DFT results

When AgLiSb2Sr2 (P-6m2, No. 187) is calculated with PBEsol on HSE06 bands with spin–orbit coupling, the mean mobility of electrons over crystal directions at 300 K is 108.7 cm² V⁻¹ s⁻¹, the mobility of electrons within the basal plane at T = 300 K is 142.2 cm² V⁻¹ s⁻¹, the electron mobility along the c axis at 300 K is 41.51 cm² V⁻¹ s⁻¹, the orientation-averaged mobility of holes at 300 K is 522.1 cm² V⁻¹ s⁻¹, the basal-plane hole mobility at 300 K is 704.4 cm² V⁻¹ s⁻¹ and the hole drift mobility μ_p (∥ c, T = 300 K) is 157.5 cm² V⁻¹ s⁻¹.
We ran PBEsol on HSE06 bands with spin–orbit coupling on Li2NaSb (R3m, No. 160) and found that its mean mobility of electrons over crystal directions at 300 K is 273.5 cm² V⁻¹ s⁻¹, its mobility of electrons within the basal plane at T = 300 K is 230.8 cm² V⁻¹ s⁻¹, its electron mobility along the c axis at 300 K is 358.9 cm² V⁻¹ s⁻¹, its orientation-averaged mobility of holes at 300 K is 56.33 cm² V⁻¹ s⁻¹, its basal-plane hole mobility at 300 K is 83.42 cm² V⁻¹ s⁻¹ and its hole drift mobility μ_p (∥ c, T = 300 K) is 2.139 cm² V⁻¹ s⁻¹.
We ran PBEsol on HSE06 bands with spin–orbit coupling on Al3P2Sb (I-4m2, No. 119) (remark: doubtful) and found that its mean mobility of electrons over crystal directions at 300 K is 374.5 cm² V⁻¹ s⁻¹, its mobility of electrons within the basal plane at T = 300 K is 405.6 cm² V⁻¹ s⁻¹, its electron mobility along the c axis at 300 K is 312.2 cm² V⁻¹ s⁻¹, its mean mobility of electrons parallel to the strained plane at T = 300 K is 405.6 cm² V⁻¹ s⁻¹, its electron mobility μ_e normal to the strain plane at 300 K is 312.2 cm² V⁻¹ s⁻¹ and its orientation-averaged mobility of holes at 300 K is 530.7 cm² V⁻¹ s⁻¹.